## cubic V2SiO4 (Fd-3m), hydrogen in an interstitial position
r²SCAN+U results
Eb of one added H atom: -2.16 eV
ΔV_rel(H_i): 4.2 Å^3
Δμ_tot of the cell upon incorporation of a single H atom: 1 μ_B

## rhombohedral CoMn3Si4 (R3), hydrogen in an interstitial position
r²SCAN results
Eb of one added H atom: -0.63 eV
ΔV_rel(H_i): 0.5 Å^3
Δμ_tot of the cell upon incorporation of a single H atom: -1.48 μ_B
total moment difference M_tot(host) − M_tot(host + one H atom): 1.48 μ_B

## orthorhombic CoFeTa (Imma), hydrogen in an interstitial position
r²SCAN results
Eb of one added H atom: -0.10 eV
ΔV_rel(H_i): 5.3 Å^3
Δμ_tot of the cell upon incorporation of a single H atom: 5.14 μ_B
total moment difference M_tot(host) − M_tot(host + one H atom): -5.14 μ_B